Calculated properties

Q: What does r2SCAN+rVV10 give for Gd3RuO7 in Cmcm?
A: The ΔH_f is -3.02 eV atom⁻¹.

Q: What does r2SCAN+rVV10 give for K6TlBr8 in P-31m?
A: The ΔH_f is -1.66 eV atom⁻¹.

Q: What does r2SCAN+rVV10 give for monoclinic F₂ITl₃ in P2₁/m?
A: The ΔH_f is -1.50 eV atom⁻¹.

Task: estimate the r2SCAN+D4 result for tetragonal YbZn₁₁ in I4₁/amd (remark: doubtful: it includes the strain energy of another functional's geometry).
Answer: ΔH_f -0.21 eV atom⁻¹

Task: estimate the r²SCAN result for rhombohedral AgBa₂Sb in R3m.
Answer: ΔH_f -0.73 eV atom⁻¹